DFT results

According to r²SCAN+rVV10, Ni(111) (Fm-3m) deposited on HfS2(0001) (P-3m1) has a shortest distance across of 2.10 Å and an interface dipole of -0.17 eV.
At the r²SCAN+rVV10 level, YSi2(11-20) (P6/mmm) deposited on Rb2S5(001) (P2_12_12_1) shows a shortest distance across of 2.11 Å and an interface dipole of -0.13 eV.
At the r²SCAN+rVV10 level, Ni3Sn4(100) (C2/m) deposited on YF3(010) (Pnma) shows a shortest distance across of 1.98 Å.
According to r²SCAN+rVV10, Ti2AlC(0001) (P6_3/mmc) deposited on TlAlF4(001) (P4/mmm) has a shortest distance across of 2.64 Å and an interface dipole of 1.24 eV.
According to r²SCAN+rVV10, ZrN(100) (Fm-3m) deposited on HfO2(100) (Pca2_1) has a shortest distance across of 2.12 Å and an interface dipole of -1.81 eV.
According to r²SCAN+rVV10, Mo(110) (Im-3m) deposited on RuAl2(001) (Fddd) has a shortest distance across of 2.50 Å and an interface dipole of 0.21 eV.
At the r²SCAN+rVV10 level, F-43m InSb(100) on I-42d AgInTe2(001), fit 2 shows a shortest distance across of 2.72 Å.
According to r²SCAN+rVV10, TbZn(110) (Pm-3m) deposited on La2SiO5(100) (P2_1/c) has a shortest distance across of 2.29 Å.
According to r²SCAN+rVV10, VIr3(100) (Pm-3m) deposited on ZnGa2Se4(100) (I-4) has a shortest distance across of 2.42 Å and an interface dipole of -0.435 eV.
According to r²SCAN+rVV10, Nb3Te4(10-10) (P6_3/m) deposited on B(01-12) (R-3m) has a shortest distance across of 2.23 Å and an interface dipole of -0.89 eV.
According to r²SCAN+rVV10, P3121 GeO2(10-10) on P42/mnm SnO2(101) has a shortest distance across of 1.81 Å and an interface dipole of 2.01 eV.
At the r²SCAN+rVV10 level, Mo(111) (Im-3m) deposited on ZnGeO3(0001) (R-3) shows a shortest distance across of 2.12 Å and an interface dipole of 0.174 eV.
According to r²SCAN+rVV10, Pm-3m NbIr3(100) on P4/nmm SrHBr(001) has a shortest distance across of 2.78 Å and an interface dipole of 0.786 eV.
According to r²SCAN+rVV10, Mo(110) (Im-3m) deposited on SrMg2Sb2(0001) (P-3m1) has a shortest distance across of 2.67 Å and an interface dipole of 1.77 eV.
At the r²SCAN+rVV10 level, Au(111) (Fm-3m) deposited on Ba2ZrS4(001) (I4/mmm) shows a shortest distance across of 2.56 Å and an interface dipole of 1.86 eV.
At the r²SCAN+rVV10 level, C2/m TiO(201) on I4/mmm Bi2O2Te(103) shows a shortest distance across of 1.93 Å and an interface dipole of -1.38 eV.
According to r²SCAN+rVV10, PtSi(100) (Pnma) deposited on ZrO2(111) (Fm-3m) has a shortest distance across of 1.68 Å and an interface dipole of 0.90 eV.
At the r²SCAN+rVV10 level, Ta2GaC(0001) (P6_3/mmc) deposited on SrAs(10-10) (P-62m) shows a shortest distance across of 2.67 Å and an interface dipole of 2.36 eV.
At the r²SCAN+rVV10 level, CuAl2(211) (I4/mcm) deposited on HfO2(110) (Pca2_1) shows a shortest distance across of 1.79 Å and an interface dipole of 1.56 eV.
At the r²SCAN+rVV10 level, Fm-3m Au(100) on P4/nmm LaOCl(001) shows a shortest distance across of 2.84 Å and an interface dipole of 0.615 eV.
According to r²SCAN+rVV10, ZnGeN2(010) (Pna2_1) deposited on C(100) (Fd-3m) has a shortest distance across of 1.30 Å.
According to r²SCAN+rVV10, P4/mmm TiAl(110) on I-42d CdSnAs2(100) has a shortest distance across of 2.46 Å and an interface dipole of -0.31 eV.
At the r²SCAN+rVV10 level, NbRh3(110) (Pm-3m) deposited on ScAlN2(110) (Pmc2_1) [wurtzite (10-10)] shows a shortest distance across of 2.05 Å and an interface dipole of 1.13 eV.
According to r²SCAN+rVV10, SrMg(100) (Pm-3m) deposited on LaCuO2(01-12) (R-3m) has a shortest distance across of 2.00 Å and an interface dipole of 1.33 eV.
According to r²SCAN+rVV10, TaN(10-10) (P-62m) deposited on Ba5Nb4O15(0001) (P-3m1) has a shortest distance across of 1.98 Å.
According to r²SCAN+rVV10, PrHg(110) (Pm-3m) deposited on CdSe(110) (F-43m) has a shortest distance across of 2.75 Å and an interface dipole of -1.04 eV.
According to r²SCAN+rVV10, Ti2AlN(0001) (P6_3/mmc) deposited on LiTa3O8(110) (C2/c) has a shortest distance across of 1.90 Å and an interface dipole of -0.60 eV.
At the r²SCAN+rVV10 level, Al6Ge5(10-11) (R-3c) deposited on Si2N2O(100) (Cmc2_1) shows a shortest distance across of 1.72 Å.
At the r²SCAN+rVV10 level, ZnTe(110) (F-43m) deposited on C(110) (Fd-3m) shows a shortest distance across of 2.01 Å.
At the r²SCAN+rVV10 level, C2/m TaSb2(20-1) on Ia-3 Gd2O3(110) shows a shortest distance across of 2.08 Å and an interface dipole of 1.95 eV.
According to r²SCAN+rVV10, Pnma TiSi(210) on I4/mmm Ca4P2O(001) has a shortest distance across of 2.43 Å and an interface dipole of 2.01 eV.
At the r²SCAN+rVV10 level, ZrO2(100) (P4_2/nmc) deposited on Sc4C3(110) (I-43d), fit 2 shows a shortest distance across of 1.99 Å.